| Compound | Symmetry | Theory | Result |
|---|---|---|---|
| Ca4CrRhV2O12 | P-1 | r2SCAN+U | cell volume V 215.4 Å³; number of formula units Z 1 |
| Zn2(AsO4)(OH) | Pnnm | r²SCAN | unit cell volume (36 atoms) 428.0 Å³ |
| Mo4Fe | I4/m | MACE-MPA-0 (machine-learned potential) | unit-cell volume (Z = 2) 150.3 Å³; volume per atom 15.03 Å³ |
| IrSbTe | P21/c | PBEsol | conventional cell volume (12 atoms) 273.6 Å³ |
| CaMg2MnSe4 | I4/mmm | r²SCAN | cell volume V (Z = 2) 350.2 Å³; volume per atom 21.89 Å³ |
| CuSbN2 | I-42d | PBEsol | cell volume V 211.0 Å³; number of formula units Z 4; volume per atom 13.19 Å³ |
| AuCu5I6 | P3m1 | LDA | unit cell volume 323.0 Å³; number of atoms in the cell 12; volume per atom 26.92 Å³ |
| Tl2Na2OBr2 | I4/mmm | PBE+D3(BJ) | conventional cell volume 403.8 Å³; number of atoms in the cell 14; volume per atom 28.84 Å³ |
| ZnAl2Se4 | I-42m | r2SCAN+rVV10 | unit cell volume (14 atoms) 330.4 Å³ |
| ordered Cd0.6Zn0.4Se0.2S0.6Te0.2 | Cm | optB88-vdW | volume of the unit cell 521.9 Å³; number of atoms in the cell 20 |
| ordered Sc0.5Al0.5N | P3m1 | PBE | unit cell volume 150.4 Å³; number of atoms in the cell 12 |
| zinc-blende ZnSe | F-43m | PBE | unit cell volume (8 atoms) 187.8 Å³ |
| Ag3Zn | Pm-3m | HSE06 | volume of the unit cell 67.74 Å³; number of formula units Z 1 |
| Lu2AsBi | R-3m | r2SCAN+SOC | cell volume V (hexagonal axes) 310.9 Å³; number of formula units Z 3 |
| KY3Ag2Se6 | C2/m | r2SCAN+rVV10 | cell volume (24 atoms) 615.8 Å³; volume per atom 25.66 Å³ |
| TiAl | R-3m | SevenNet-0 (machine-learned potential) | conventional cell volume (hexagonal axes, Z = 6) 201.8 Å³ |